DFT results

monoclinic Mg2ScPaN4 [No. 10] | r²SCAN shifted to the HSE06 gap | refractive index at long wavelengths 2.52 | electronic permittivity 6.37 | refractive index at 589 nm 2.65 | birefringence at long wavelengths 0.190 | birefringence at 589 nm 0.210 | Abbe number 15
monoclinic Na2AgPtO4 [No. 10] | r²SCAN shifted to the HSE06 gap | refractive index at long wavelengths 2.52 | electronic permittivity 6.34 | refractive index at 589 nm 1.88 | birefringence at long wavelengths 0.668 | birefringence at 589 nm 0.433 | onset of direct absorption at 1 per μm 1.86 eV
orthorhombic LaSb3O9 [No. 63] | r²SCAN shifted to the HSE06 gap | refractive index at long wavelengths 1.92 | electronic permittivity 3.67 | refractive index at 589 nm 1.95 | birefringence at long wavelengths 0.079 | birefringence at 589 nm 0.080 | Abbe number 37
orthorhombic RbCaAlTe3 [No. 63] | r²SCAN+rVV10 shifted to the HSE06 gap | refractive index at long wavelengths 2.33 | electronic permittivity 5.42 | refractive index at 589 nm 2.50 | birefringence at long wavelengths 0.076 | birefringence at 589 nm 0.088 | onset of direct absorption at 1 per μm 2.52 eV
rhombohedral Bi5Al3Cl12 [No. 167] | r²SCAN+rVV10 shifted to the HSE06 gap | refractive index at long wavelengths 2.28 | electronic permittivity 5.20 | refractive index at 589 nm 2.57 | birefringence at long wavelengths 0.234 | birefringence at 589 nm 0.371 | onset of direct absorption at 1 per μm 2.47 eV
rhombohedral NpO2F2 [No. 166] | r²SCAN+rVV10 shifted to the HSE06 gap | refractive index at long wavelengths 1.69 | electronic permittivity 2.87 | refractive index at 589 nm 1.71 | birefringence at long wavelengths 0.331 | birefringence at 589 nm 0.338 | Abbe number 57
hexagonal KSrBe2(BO3)2F [No. 176] | r²SCAN shifted to the HSE06 gap | refractive index at long wavelengths 1.58 | electronic permittivity 2.49 | refractive index at 589 nm 1.59 | birefringence at long wavelengths 0.039 | birefringence at 589 nm 0.040 | Abbe number 81
cubic TiFeRuGe [No. 216] | r²SCAN shifted to the HSE06 gap | refractive index at long wavelengths 4.56 | electronic permittivity 20.8 | refractive index at 589 nm 5.41 | onset of direct absorption at 1 per μm 1.49 eV | calculated onset above band gap 0.16 eV | onset of direct absorption at 10 per μm 1.95 eV
SrAl2(P2O7)2 [P-1] | r²SCAN shifted to the HSE06 gap | refractive index at long wavelengths 1.62 | electronic permittivity 2.61 | refractive index at 589 nm 1.63 | birefringence at long wavelengths 0.015 | birefringence at 589 nm 0.015 | Abbe number 90
cubic LiTl2CrF6 [No. 225] | r²SCAN+U shifted to the HSE06 gap | refractive index at long wavelengths 1.79 | electronic permittivity 3.20 | refractive index at 589 nm 1.82 | Abbe number 39 | onset of direct absorption at 1 per μm 4.80 eV | calculated onset above band gap 0.32 eV
monoclinic CaBi3O(PO4)3 [No. 11] | r²SCAN shifted to the HSE06 gap | refractive index at long wavelengths 1.91 | electronic permittivity 3.63 | refractive index at 589 nm 1.95 | birefringence at long wavelengths 0.059 | birefringence at 589 nm 0.069 | Abbe number 27
TlCuMnS2 [I-4m2] | r²SCAN shifted to the HSE06 gap | refractive index at long wavelengths 2.83 | electronic permittivity 8.02 | refractive index at 589 nm 3.30 | birefringence at long wavelengths 0.142 | birefringence at 589 nm 0.236 | onset of direct absorption at 1 per μm 2.20 eV